DFT results

MS2 run on ZrIr [Pm-3m] finished: unit cell volume = 35.18 Å³, number of atoms in the cell = 2
PBE+D3(BJ) run on InBSb2 [R3] finished: unit cell volume (hexagonal axes) = 874.3 Å³, number of atoms in the cell = 36
DFT (r2SCAN) run on cubic perovskite CaHfO3 [Pm-3m] finished: unit cell volume = 67.32 Å³, number of atoms in the cell = 5, volume per atom = 13.46 Å³
PET-MAD-S 1.6 (machine-learned potential) run on MgLu3Rh3Zn2 [Amm2] finished: unit cell volume = 329.2 Å³, number of formula units Z = 2
optB86b-vdW run on CoAuIn3 [P3m1] finished: unit cell volume = 98.62 Å³, number of formula units Z = 1, volume per atom = 19.72 Å³
WC run on B1 YTe finished: unit cell volume (Z = 4) = 225.7 Å³
DFT-LDA run on skutterudite CeRu4P12 finished: unit cell volume (Z = 2) = 506.1 Å³
DFT (PBEsol) run on TiGeO4 [Pmc21] finished: unit cell volume = 159.4 Å³, number of atoms in the cell = 12, volume per atom = 13.29 Å³
DFT (PBEsol) run on Ti3WSi4 [Pm] finished: unit cell volume = 114.5 Å³, number of formula units Z = 1
DFT (r2SCAN) run on Li4BeAs2 [R3m] finished: unit cell volume (hexagonal axes, Z = 3) = 302.0 Å³
hybrid DFT (HSE06) run on YVO4 [I4_1/amd] finished: unit cell volume = 318.0 Å³, number of formula units Z = 4, volume per atom = 13.25 Å³
PET-OMat-S (machine-learned potential) run on CdHgS2 [R3m] finished: unit cell volume (hexagonal axes) = 318.6 Å³, number of formula units Z = 3
TM run on InPdAu6 [I4/mmm] finished: unit cell volume = 273.7 Å³, number of formula units Z = 2, volume per atom = 17.11 Å³
GFN1-xTB (tight binding) run on PbSi3C2Ge2 [P3m1] finished: unit cell volume (8 atoms) = 138.6 Å³
r²SCAN+rVV10 run on Sr2Cu(OH)6 [P2_1/c] finished: unit cell volume = 279.3 Å³, number of atoms in the cell = 30
DFT (PBEsol) run on Mn2Fe3Pt2Ni3 [P4/mmm] (remark: doubtful) finished: unit cell volume = 121.7 Å³, number of atoms in the cell = 10
hybrid DFT (HSE06) run on SiO2 [Ima2] finished: unit cell volume (24 atoms) = 435.3 Å³, volume per atom = 18.14 Å³
r²SCANh+SOC run on MgWO4 [P2_1/c] finished: unit cell volume = 641.1 Å³, number of formula units Z = 4
DFT (r2SCAN) run on NiIr2Ga3 [P4/mmm] finished: unit cell volume = 79.38 Å³, number of atoms in the cell = 6, volume per atom = 13.23 Å³
DFT (PBEsol) run on Sr2TiZrO6 [P4/mmm] finished: unit cell volume (10 atoms) = 129.7 Å³, volume per atom = 12.97 Å³
DFT (r2SCAN) run on fluorite-type SrCl2 [Fm-3m] finished: unit cell volume (Z = 4) = 342.0 Å³
DFT (PBE) run on Mg5Al [P2/m] finished: unit cell volume = 260.6 Å³, number of atoms in the cell = 12
r²SCAN+rVV10 run on Ba2HgS3 [Pnma] finished: unit cell volume = 669.8 Å³, number of formula units Z = 4
SCAN+rVV10 run on Mo6PtRh [Pm-3] finished: unit cell volume = 120.9 Å³, number of formula units Z = 1